First-principles data

We ran DFT-r2SCAN on ZrNi6Ga in P4/mmm and found that its real part of the dielectric function at 633 nm is -8.7 and its imaginary permittivity ε″ at 633 nm is 35.